When Ni5Ag [P4/mmm] (on the lattice of Ni5Cu) is calculated with r²SCAN, the density of states within about 0.2 eV of the Fermi level is 1.064 states/eV per atom, the spin polarisation near the Fermi level is -75.40 % and the largest spin moment on one atom is 0.775 μB. We ran LDA on AgCuBr6 [R-3] and found that its density of states within about 0.2 eV of the Fermi level is 1.382 states/eV per atom.